Calculated properties

We ran r²SCAN on CrRh3Ga2 [P-3m1] and found that its states at the Fermi level is 0.59 per eV per atom. When monoclinic Cu2HgCl2Br2 [C2] is calculated with MVS, the hole mass (harmonic mean over directions) is 1.648 m_e. When a disordered solid solution of Zn0.875Ru0.125O [P63mc] is calculated with r²SCAN, the density is 6.03 g/cm³. When tetragonal NbP [I41md] (600 K) is calculated with r²SCAN (remark: metallic, and in good metals electrons carry most of the heat; the lattice part leaves out scattering by electrons, so may be too high), the lattice thermal conductivity (a) is 26 W/(m K), the lattice thermal conductivity (b) is 26 W/(m K) and the lattice thermal conductivity (c) is 18 W/(m K). When cubic Ti4Cu5Ag7 [P-43m] is calculated with EAM (force field), the volume is 16.2 Å³ per atom. When Na4Ni7(PO4)6 [Cm] is calculated with r²SCAN+U, the largest spin moment within a sphere is 1.72 μB. We ran r²SCAN on Li3PtIn3O8 [R-3m] and found that its mean electron effective mass is 0.53 electron masses. When monoclinic Na3LiCoTeO6 [C2] is calculated with r²SCAN+U, the electron mass (at 11° from the normal to the bc plane) is 0.47 m_e and the electron mass (across that direction) is 0.50 m_e. We ran r²SCAN on tetragonal LaNiPdSn2 [P4/nmm] and found that its states at the Fermi level per eV per atom of its element (La 5d) is 0.77, its states at the Fermi level per eV per atom of its element (La 4f) is 0.092, its states at the Fermi level per eV per atom of its element (Ni 3d) is 0.50, its states at the Fermi level per eV per atom of its element (Pd 4d) is 0.31, its states at the Fermi level per eV per atom of its element (Sn 5s) is 0.045 and its states at the Fermi level per eV per atom of its element (Sn 5p) is 0.42. When orthorhombic SrPtAgAl5 [Imm2] is calculated with r²SCAN, the unscreened plasma energy of free electrons is 5.16 eV, the least unscreened plasma energy over polarisations is 4.80 eV, the lowest plasmon is 14.18 eV, the sunlight absorbed by an opaque piece is 39 %, the daylight through a 10 nm film is 19 % and the width of hyperbolic range is 0.00 eV. When monoclinic SrSnO3 [P21/c] is calculated with r²SCAN shifted to the HSE06 gap, the refractive index at 589 nm (at 19° from c) is 1.90, the refractive index at 589 nm (along b) is 1.94 and the refractive index at 589 nm (at 42° from a) is 1.94. When cubic Ge6SiO8 [F-43m] (fixed Sn6SiO8 cell) is calculated with GGA-PBEsol, the lowest optical phonon at the zone centre (negative if imaginary) is -143.8 cm⁻¹. When wurtz-stannite Cu2CdSiS4 (600 K) is calculated with r²SCAN, the median free path (heat carriers) is 64 nm, the median speed (heat carriers) is 2.3 km/s and the median lifetime (heat carriers) is 18 ps. When the (131) face of orthorhombic Ga2SnSiS6 [Fdd2] is calculated with r²SCAN+rVV10, the surface energy is 0.45 J/m². When monoclinic YAl7N8 [Cm] is calculated with r²SCAN, the mean phonon frequency (Y) is 222 cm-1, the mean phonon frequency (Al) is 414 cm-1 and the mean phonon frequency (N) is 589 cm-1. When monoclinic ZnCoF4 [C2/c] is calculated with r²SCAN+U, the energy above hull is 68 meV/atom and the density is 5.08 g/cm³. We ran r²SCAN on orthorhombic TbFe2Al10 [Cmcm] and found that its elastic constant (C11) is 210 GPa, its elastic constant (C12) is 48.8 GPa, its elastic constant (C13) is 47.2 GPa, its elastic constant (C22) is 235 GPa, its elastic constant (C23) is 44.3 GPa and its elastic constant (C33) is 200 GPa. When tetragonal Hf2Si [I4/mcm] is calculated with RPBE, the adsorption energy of H by RPBE is -0.883 eV. When triclinic Sr2Ga6Al7Si [P1] (dopants on mutually distant sites) is calculated with HSE, the density of states within about 0.4 eV of the Fermi level is 0.231 states/eV per atom. When quadruple perovskite SrCu3Ti4O12 is calculated with r²SCAN+U, the field gradient Vzz (Sr) is 0.00 ×10²¹ V/m², the field gradient Vzz (Cu) is -12.1 ×10²¹ V/m², the field gradient's asymmetry (Cu) is 0.10, the quadrupole coupling size (Cu) is 64.6 MHz, the highest NQR line (Cu) is 32.4 MHz and the field gradient Vzz (Ti) is -0.25 ×10²¹ V/m². We ran r²SCAN on tetragonal HfVSi [P4/nmm] and found that its highest phonon energy is 49 meV. When monoclinic Ba5Bi2O10 [Cc] is calculated with r²SCAN, the elastic constant (C46) is 1.6 GPa. We ran r²SCAN on LuYO3 [C2] (remark: signs depend on the cell's orientation) and found that its ions' part of the Pockels coefficient (r32) is -0.21 pm/V, its ions' part of the Pockels coefficient (r22) is -0.09 pm/V, its ions' part of the Pockels coefficient (r43) is -0.07 pm/V, its ions' part of the Pockels coefficient (r61) is 0.01 pm/V, its ions' part of the Pockels coefficient (r12) is 0.01 pm/V and its ions' part of the Pockels coefficient (r52) is -0.01 pm/V. We ran HSE06 with r²SCAN's spin-orbit shift on monolayer LaOCl stacked on monolayer BiITe and found that its calculated upper sheet's gap is 5.90 eV.